crystal, space group, theory, remark, result
amorphous Cu58Mo42, -, r2SCAN meta-GGA, a learned potential made the glass; the alloy has partly unmixed; some cells are partly ordered, Fermi-level density of states 0.58 per eV per atom; Sommerfeld constant from the bare density of states 1.7 ×10⁻⁴ k_B/K per atom
CsCl-type RhSm, -, r2SCAN meta-GGA, -, DOS(E_F) 0.57 per eV per atom; band value of the electronic specific heat coefficient 2.70 mJ/(mol K²); ρ 10 g cm⁻³
amorphous NiAlP (atomic ratio Ni:Al:P = 64:20:16), -, r2SCAN meta-GGA, a learned potential made the glass, Fermi-level density of states 0.47 per eV per atom; Sommerfeld constant from the bare density of states 1.3 ×10⁻⁴ k_B/K per atom
tetragonal O6Sr2TaTi, "P4/mmm, No. 123", r2SCAN+U, -, DOS(E_F) 0.13 per eV per atom; band value of the electronic specific heat coefficient 3.1 mJ/(mol K²); ρ 6.55 g cm⁻³; formation energy per atom including spin-orbit coupling -3.379 eV atom⁻¹
amorphous NiZn (atomic ratio Ni:Zn = 65:35), -, r2SCAN meta-GGA, a learned potential made the glass; some cells are partly ordered, Fermi-level density of states 0.88 per eV per atom; Sommerfeld constant from the bare density of states 2.5 ×10⁻⁴ k_B/K per atom
amorphous WAlZrB (atomic ratio W:Al:Zr:B = 68:14:6:12), -, r2SCAN meta-GGA, a learned potential made the glass, Fermi-level density of states 0.53 per eV per atom; Sommerfeld constant from the bare density of states 1.4 ×10⁻⁴ k_B/K per atom
amorphous Ni50Ta50, -, r2SCAN meta-GGA, a learned potential made the glass; some cells are partly ordered, Fermi-level density of states 0.82 per eV per atom; Sommerfeld constant from the bare density of states 2.3 ×10⁻⁴ k_B/K per atom
BaCoFeCmO6, Cm, r2SCAN+U, -, DOS(E_F) 0.12 per eV per atom; band value of the electronic specific heat coefficient 0.34 ×10⁻⁴ k_B/K per atom; ρ 8.43 g cm⁻³; total magnetic moment 1 μB per formula unit; formation energy per atom including spin-orbit coupling -2.261 eV atom⁻¹
amorphous Ti75Al25, -, r2SCAN meta-GGA, a learned potential made the glass; some cells are partly ordered, Fermi-level density of states 0.99 per eV per atom; Sommerfeld constant from the bare density of states 2.8 ×10⁻⁴ k_B/K per atom
monoclinic At6K3Yb, "C2, No. 5", r2SCAN+rVV10, -, DOS(E_F) 0.39 per eV per atom; band value of the electronic specific heat coefficient 9.1 mJ/(mol K²); ρ 5.38 g cm⁻³; formation energy per atom including spin-orbit coupling -1.210 eV atom⁻¹; DOS at the Fermi level (SOC included) 0.67 per eV per atom
amorphous W76Zr24, -, r2SCAN meta-GGA, a learned potential made the glass; some cells are partly ordered, Fermi-level density of states 0.77 per eV per atom; Sommerfeld constant from the bare density of states 2.2 ×10⁻⁴ k_B/K per atom
amorphous NiAlTa (atomic ratio Ni:Al:Ta = 63:29:8), -, r2SCAN meta-GGA, a learned potential made the glass; some cells are partly ordered, Fermi-level density of states 0.58 per eV per atom; Sommerfeld constant from the bare density of states 1.7 ×10⁻⁴ k_B/K per atom
amorphous TaTiNbB (atomic ratio Ta:Ti:Nb:B = 39:29:8:24), -, r2SCAN meta-GGA, a learned potential made the glass, Fermi-level density of states 0.73 per eV per atom; Sommerfeld constant from the bare density of states 2.0 ×10⁻⁴ k_B/K per atom
amorphous Zr63Al22Cu15, -, r2SCAN meta-GGA, a learned potential made the glass, Fermi-level density of states 0.86 per eV per atom; Sommerfeld constant from the bare density of states 2.4 ×10⁻⁴ k_B/K per atom
orthorhombic MnSiTb, "Pnma, No. 62", r2SCAN meta-GGA, -, DOS(E_F) 0.70 per eV per atom; band value of the electronic specific heat coefficient 4.98 mJ/(mol K²); ρ 6.96 g cm⁻³; μ_net without 4f moments 0.00 μB per formula unit
amorphous Cu9Hf, -, r2SCAN meta-GGA, a learned potential made the glass; some cells are partly ordered, Fermi-level density of states 0.41 per eV per atom; Sommerfeld constant from the bare density of states 1.15 ×10⁻⁴ k_B/K per atom